Calculated properties

Calculations on LiFeAlTe<sub>4</sub> [Pc] with r2SCAN yield a unit cell volume (Z = 2) of 421.5 Å³.
With HSE06, we obtain for Pt<sub>2</sub>Fe<sub>5</sub>Pd [I4/mmm] (remark: doubtful: it relaxed to a cell whose proportions differ from the given one's by over 8%) a unit-cell volume of 225.3 Å³ and a number of formula units Z of 2.
Calculations on LiMg [Fd-3m] with r2SCAN yield a unit cell volume of 677.4 Å³ and a number of formula units Z of 16.
With MACE-MPA-0 (machine-learned potential), we obtain for Ta<sub>7</sub>W [Im-3m] a unit cell volume (Z = 2) of 286.7 Å³.
With r2SCAN, we obtain for HfGeSi<sub>2</sub>O<sub>8</sub> [P3m1] a unit-cell volume (Z = 1) of 246.1 Å³.
Calculations on HfRhP [F-43m] with rSCAN yield a unit cell volume (12 atoms) of 209.4 Å³ and a volume per atom of 17.45 Å³.
With PBE, we obtain for Eu<sub>2</sub>HgIn [Fm-3m] a volume of the conventional unit cell (16 atoms) of 482.4 Å³.
Calculations on Y<sub>3</sub>Ru<sub>2</sub>Sn [P4/mmm] with HSE06 yield a unit-cell volume (6 atoms) of 129.8 Å³.